Calculated properties

With r2SCAN+rVV10, we obtain for a sheet of CrPO5 [P4/n] (1 layer) (remark: doubtful) a vertical distance between the top and bottom atoms of 5.835 angstrom.